1. Rh2V5Nb in No. 115: DFT (r2SCAN) elastic constant (C11) 429 GPa, elastic constant (C12) 127 GPa, elastic constant (C13) 130 GPa, elastic constant (C33) 416 GPa, elastic constant (C44) 87.0 GPa, elastic constant (C66) 88.0 GPa
2. YSr5Se6 in No. 12: r²SCAN+rVV10 elastic constant (C11) 95.0 GPa, elastic constant (C12) 25.6 GPa, elastic constant (C13) 36.0 GPa, elastic constant (C22) 96.0 GPa, elastic constant (C23) 36.2 GPa, elastic constant (C33) 84.7 GPa
3. AlCuGeSe4 in No. 82: DFT (r2SCAN) elastic constant (C16) 0.1 GPa
4. TiCuLa2S5 in No. 36: DFT (r2SCAN) elastic constant (C44) 32.9 GPa, elastic constant (C55) 56.1 GPa, elastic constant (C66) 43.1 GPa
5. BaPdP2O8 in No. 148: DFT (r2SCAN) elastic constant (C11) 166 GPa, elastic constant (C12) 37.7 GPa, elastic constant (C13) 46.0 GPa, elastic constant (C33) 73.5 GPa, elastic constant (C44) 57.3 GPa, elastic constant (C14) 25.5 GPa
6. C3H7N3O5 in No. 15: r²SCAN+rVV10 elastic constant (C46) 1.4 GPa
7. C5H5NO3SZn in No. 14: r²SCAN+rVV10 elastic constant (C44) 7.5 GPa, elastic constant (C55) 13.5 GPa, elastic constant (C66) 9.6 GPa, elastic constant (C15) -2.8 GPa, elastic constant (C25) -0.2 GPa, elastic constant (C35) -11.0 GPa
8. Ni3Ta2S8 in No. 55: DFT (r2SCAN) elastic constant (C11) 44.7 GPa, elastic constant (C12) 14.6 GPa, elastic constant (C13) 11.8 GPa, elastic constant (C22) 68.8 GPa, elastic constant (C23) 15.5 GPa, elastic constant (C33) 188 GPa
9. Bi2HoO4Cl in No. 123: DFT (r2SCAN) elastic constant (C11) 184 GPa, elastic constant (C12) 99.1 GPa, elastic constant (C13) 32.1 GPa, elastic constant (C33) 91.5 GPa, elastic constant (C44) 24.1 GPa, elastic constant (C66) 94.2 GPa
10. SrNiC2O6 in No. 148: r²SCAN+U elastic constant (C11) 199 GPa, elastic constant (C12) 81.6 GPa, elastic constant (C13) 69.5 GPa, elastic constant (C33) 105 GPa, elastic constant (C44) 34.7 GPa, elastic constant (C14) 20.5 GPa
11. CuNiZrSc in No. 38: DFT (r2SCAN) (remark: elastically unstable) elastic constant (C44) -11.5 GPa, elastic constant (C55) 60.1 GPa, elastic constant (C66) 58.2 GPa
12. Cu3Ca2 in No. 71: DFT (r2SCAN) elastic constant (C44) 18.0 GPa, elastic constant (C55) 13.5 GPa, elastic constant (C66) 41.9 GPa
13. GaCu11Y in No. 12: DFT (r2SCAN) elastic constant (C11) 225 GPa, elastic constant (C12) 96.7 GPa, elastic constant (C13) 89.5 GPa, elastic constant (C22) 185 GPa, elastic constant (C23) 123 GPa, elastic constant (C33) 195 GPa
14. FeMn2Ge3 in No. 65: DFT (r2SCAN) elastic constant (C11) 265 GPa, elastic constant (C12) 85.6 GPa, elastic constant (C13) 53.6 GPa, elastic constant (C22) 271 GPa, elastic constant (C23) 49.2 GPa, elastic constant (C33) 248 GPa
15. C6H10N3O11P2Tb in No. 15: r²SCAN+rVV10 elastic constant (C44) 13.8 GPa, elastic constant (C55) 23.4 GPa, elastic constant (C66) 4.9 GPa, elastic constant (C15) -18.0 GPa, elastic constant (C25) 3.8 GPa, elastic constant (C35) -8.6 GPa
16. Bi4RhNiBa2 in No. 38: r²SCAN+rVV10 elastic constant (C11) 99.5 GPa, elastic constant (C12) 40.2 GPa, elastic constant (C13) 46.7 GPa, elastic constant (C22) 81.9 GPa, elastic constant (C23) 35.4 GPa, elastic constant (C33) 93.7 GPa